HSEsol+SOC predicts that Nb4GaSi in I422, #97 has a volume of the unit cell (12 atoms) of 194.7 Å³.
revPBE+D3 gives aragonite CaCO3 in Pnma a volume of the unit cell of 228.6 Å³ and a number of formula units Z of 4.
PBE predicts that Sr3Zr2O7 in I4/mmm, #139 has a volume of the unit cell (24 atoms) of 365.7 Å³.
r2SCAN predicts that SnGe2STe2 in P-3m1, #164 has a volume of the unit cell (6 atoms) of 155.0 Å³.
PBE0 predicts that fluorite-type mercuric fluoride has a volume of the unit cell of 172.0 Å³ and a number of formula units Z of 4.
PBE gives Fe2WO6 in I4/mmm a volume of the unit cell of 1077 Å³ and a number of formula units Z of 4.
LDA predicts that cubic sodium antimonide has a volume of the unit cell of 391.9 Å³, a number of formula units Z of 4 and a volume per atom of 24.49 Å³.
r2SCAN predicts that Ca2Ni4AlP3 in P-4m2, #115 has a volume of the unit cell (Z = 1) of 144.8 Å³.
r2SCAN+rVV10 gives La8(CN2)11I2 in C2/m, #12 a volume of the unit cell (86 atoms) of 1444 Å³.
r2SCAN gives SrMn2ScAsO3 in I4mm, #107 a volume of the unit cell (16 atoms) of 241.8 Å³.
r2SCAN predicts that AuAlS2 in C2/c, #15 has a volume of the unit cell (Z = 4) of 303.3 Å³.
SevenNet-0 (machine-learned potential) gives Ti2GeSi3 in C2 a volume of the unit cell (12 atoms) of 176.2 Å³.
MACE-MPA-0 (machine-learned potential) gives NbPtGe in Pnma, #62 a volume of the unit cell of 192.2 Å³ and a number of atoms in the cell of 12.
LDA predicts that Rb2Ag2SeTe in P-6m2, #187 has a volume of the unit cell of 176.8 Å³ and a number of formula units Z of 1.
r2SCAN predicts that La4MgPd15 in P4/mmm, #123 has a volume of the unit cell of 358.0 Å³, a number of formula units Z of 1 and a volume per atom of 17.90 Å³.
r2SCAN+D3(BJ)-ATM predicts that Na2InGaSe4 in I-4 has a volume of the unit cell (16 atoms) of 444.1 Å³.
r2SCAN gives CaIrRuGe2 in I-4m2, #119 a volume of the unit cell (Z = 2) of 179.9 Å³ and a volume per atom of 17.99 Å³.
PBE gives PbI2 (lead iodide) in Cmmm, #65 a volume of the unit cell (Z = 6) of 869.2 Å³.
LDA gives Ba2PdH4 in I4/mmm, #139 a volume of the unit cell of 228.4 Å³, a number of atoms in the cell of 14 and a volume per atom of 16.32 Å³.
PET-MAD-S 1.6 (machine-learned potential) predicts that Ca3NbAu4 in P4/mmm, #123 has a volume of the unit cell (Z = 1) of 174.2 Å³ and a volume per atom of 21.77 Å³.
rev-vdW-DF2 gives Sn6C5Ge in P3m1, #156 a volume of the unit cell of 216.4 Å³, a number of formula units Z of 1 and a volume per atom of 18.03 Å³.
r2SCAN+D3(BJ) gives Bi4Se2S in R-3m a volume of the unit cell (hexagonal axes) of 628.7 Å³, a number of formula units Z of 3 and a volume per atom of 29.94 Å³.
rev-vdW-DF2 gives Sn4ZrGeS12 in C2/m a volume of the unit cell of 806.6 Å³ and a number of formula units Z of 2.
PBEsol gives NbPdS2 in R-3m, #166 a volume of the unit cell (hexagonal axes, 12 atoms) of 205.6 Å³ and a volume per atom of 17.13 Å³.